Simulation summary

r²SCAN+rVV10 predicts that Ge<sub>3</sub>SiTi<sub>2</sub> (Pmma) (partner: MgO(001), face: (0 1 0)) has a r2SCAN+rVV10 work of adhesion to MgO(001) of 0.77 J/m2 and an adhesion-to-cohesion ratio for contact with MgO(001) at the r²SCAN-rVV10 level of 0.19.